Calculated properties

We ran HSE06 on cubic Laves phase NbCr₂ (uniaxial [001] strain of +1.6%) (remark: without LO-TO splitting) and found that its highest-frequency Γ mode without LO–TO splitting is 415 cm^-1.
We ran PBEsol on CaCu₂AsSb (P3m1) (remark: without LO-TO splitting) and found that its highest-frequency Γ mode without LO–TO splitting is 259 cm^-1.
We ran r2SCAN on Sr₂Fe₃O₃S₂ (Pbam) (remark: without LO-TO splitting) and found that its highest-frequency Γ mode without LO–TO splitting is 543 cm^-1.
We ran HSE06 on BaBiS₃ (Imma) (remark: without LO-TO splitting) and found that its highest-frequency Γ mode without LO–TO splitting is 270 cm^-1.